At the r2SCAN meta-GGA level, SrAuF4 (I4/mcm) shows a sizes of spin moments (with spin-orbit coupling, Au) of 0.56 μB.
At the r2SCAN+U+rVV10 level, Tl2CuI2F2 (P-1) shows a sizes of spin moments (with spin-orbit coupling, Cu) of 0.60 μB.
According to r2SCAN+U, monoclinic Au2MnCuO6 (C2/c) has a sizes of spin moments (with spin-orbit coupling, Cu) of 0.61 μB and a sizes of spin moments (with spin-orbit coupling, Mn) of 2.77 μB.
According to r2SCAN+U, rhombohedral NpZn2KCl8 (R-3) has a sizes of spin moments (with spin-orbit coupling, Np) of 3.59 μB and a net spin moment (with spin-orbit coupling) of 3.88 μB per formula unit.
At the r2SCAN+U level, cubic VMgTl2F6 (Fm-3m) shows a sizes of spin moments (with spin-orbit coupling, V) of 2.30 μB and a net spin moment (with spin-orbit coupling) of 3.00 μB per formula unit.
According to r2SCAN meta-GGA, ScTa2Co9 (R-3m) has a sizes of spin moments (with spin-orbit coupling, Sc) of 0.33 μB and a net spin moment (with spin-orbit coupling) of 13.73 μB per formula unit.
According to r2SCAN meta-GGA, tetragonal U6Pd4Rb2S17 (P4/mnc) has a sizes of spin moments (with spin-orbit coupling, U) of 1.74 μB and a net spin moment (with spin-orbit coupling) of 11.32 μB per formula unit.
At the r2SCAN meta-GGA level, Gd3Cu4Sn4 (Immm) shows a sizes of spin moments (with spin-orbit coupling, Gd) of 7.09 μB.